We ran PET-OMAD-S+D3(BJ) (machine-learned potential) on GeH₃Cl (chlorogermane) (space group #36) (at p = 4 GPa) and found that its mean atomic volume is 11.6 Å^3/atom.